DFT results

formula; symmetry; system; theory; Seebeck coefficient with 10¹⁹ holes per cm³ at 600 K by AMSET [μV/K]; peak power factor with holes at 600 K by AMSET [μW/(cm K²)]; peak power factor with holes at 600 K by AMSET along the best axis [μW/(cm K²)]; ratio of the best axis's peak power factor with holes at 600 K by AMSET to the worst axis's at that doping; peak figure of merit with holes at 600 K for an assumed lattice
NaMg3NbAs4; #215; temperature: 600, bands: hse06, carriers: holes, doping: 19; AMSET without the carriers' screening of phonons (r2SCAN's bands fitted to HSE06's, with spin-orbit coupling); 491; 10.7; 10.7; 1.0; 0.51
Hg2CdZnS4; #121; temperature: 600, bands: hse06, carriers: holes, doping: 19; AMSET without the carriers' screening of phonons (r2SCAN's bands fitted to HSE06's, with spin-orbit coupling); 458; 13.4; 13.5; 1.0; 0.46
MgHgTe2; I-42d; temperature: 600, bands: hse06, carriers: holes, doping: 19; AMSET without the carriers' screening of phonons (r2SCAN's bands fitted to HSE06's, with spin-orbit coupling); 400; 8.3; 9.0; 1.2; 0.37